Computed values

r2SCAN with HSE06 band edges run on O26Si4Sr3Ta6 (P-62m, No. 189), aluminum atom occupying a silicon lattice site (remark: further charges may be stable) finished: (0/-1) CTL above the VBM = 1.21 eV, (0/-1) CTL below the CBM = 3.50 eV
r2SCAN run on MoRuV3 (C2/m, No. 12) finished: single-crystal elastic constant C46 = -31.7 GPa
r2SCAN run on RuAgZn2 (P4/mmm) finished: single-crystal elastic constant C11 = 258 GPa, single-crystal elastic constant C12 = 92.8 GPa, single-crystal elastic constant C13 = 136 GPa, single-crystal elastic constant C33 = 198 GPa, single-crystal elastic constant C44 = 103 GPa, single-crystal elastic constant C66 = 59.9 GPa
r2SCAN+U run on hexagonal BaCoO3 (remark: the magnetic order is undecided) finished: total magnetic moment per atom = 0.20 μB per atom